With r²SCAN with HSE06 band edges, we obtain for a Ni_Sc center in BiSc(BO₃)₂ (R3̄) (Δμ at the growth limit of lowest defect ΔH_f) a formation energy with Fermi level at valence band top (charge +1) of 0.17 eV, a formation energy with Fermi level at valence band top (charge 0) of 1.19 eV, a formation energy with Fermi level at valence band top (charge -1) of 2.27 eV, a formation energy with Fermi level at valence band top (charge -2) of 7.09 eV and a formation energy with Fermi level at valence band top (charge -3) of 11.61 eV.